* monoclinic Cs3Ca(AsO4)2 in No. 12: r2SCAN shifted to the HSE06 gap onset of direct absorption at 10 per μm 1.52 eV, efficiency of an ideal solar cell 0.5 μm thick by direct absorption 29.0 %
* rock-salt RbBr in Fm-3m: r2SCAN+rVV10 shifted to the HSE06 gap onset of direct absorption at 10 per μm 6.32 eV, direct absorption at 589 nm 0.00 per μm, efficiency of an ideal solar cell 0.5 μm thick by direct absorption 0.0 %
* orthorhombic ZrBrCl2 in No. 38: r2SCAN+rVV10 shifted to the HSE06 gap onset of direct absorption at 10 per μm 1.21 eV, efficiency of an ideal solar cell 0.5 μm thick by direct absorption 27.1 %
* cubic PbF2 in No. 225: r2SCAN shifted to the HSE06 gap + SOC onset of direct absorption at 10 per μm 5.57 eV, direct absorption at 589 nm 0.00 per μm, efficiency of an ideal solar cell 0.5 μm thick by direct absorption 0.0 %
* C5H9N2NaO6 in P-1: r2SCAN+rVV10 shifted to the HSE06 gap onset of direct absorption at 10 per μm 3.24 eV, direct absorption at 589 nm 0.00 per μm, efficiency of an ideal solar cell 0.5 μm thick by direct absorption 3.6 %
* cubic Cs3TeO4Cl in No. 215: r2SCAN+rVV10 shifted to the HSE06 gap onset of direct absorption at 10 per μm 5.65 eV, direct absorption at 589 nm 0.00 per μm, efficiency of an ideal solar cell 0.5 μm thick by direct absorption 0.0 %
* cubic Ba2BiScO6 in No. 225: r2SCAN shifted to the HSE06 gap onset of direct absorption at 10 per μm 4.35 eV, direct absorption at 589 nm 0.00 per μm, efficiency of an ideal solar cell 0.5 μm thick by direct absorption 0.0 %
* Rb2NaAgF6 in Fm-3m: r2SCAN shifted to the HSE06 gap onset of direct absorption at 10 per μm 3.13 eV, direct absorption at 589 nm 0.00 per μm, efficiency of an ideal solar cell 0.5 μm thick by direct absorption 3.9 %
* Fr2NaTmCl6 in Fm-3m: r2SCAN+rVV10 shifted to the HSE06 gap onset of direct absorption at 10 per μm 7.04 eV, direct absorption at 589 nm 0.00 per μm, efficiency of an ideal solar cell 0.5 μm thick by direct absorption 0.0 %
* cubic Ba2CeGeO6 in No. 225: r2SCAN shifted to the HSE06 gap onset of direct absorption at 10 per μm 4.18 eV, direct absorption at 589 nm 0.00 per μm, efficiency of an ideal solar cell 0.5 μm thick by direct absorption 0.0 %
* pyrochlore Gd2Sn2O7: r2SCAN shifted to the HSE06 gap onset of direct absorption at 10 per μm 5.60 eV, direct absorption at 589 nm 0.00 per μm, efficiency of an ideal solar cell 0.5 μm thick by direct absorption 0.0 %
* triclinic Ra2Te3 in No. 2: r2SCAN+rVV10 shifted to the HSE06 gap onset of direct absorption at 10 per μm 2.15 eV, efficiency of an ideal solar cell 0.5 μm thick by direct absorption 21.3 %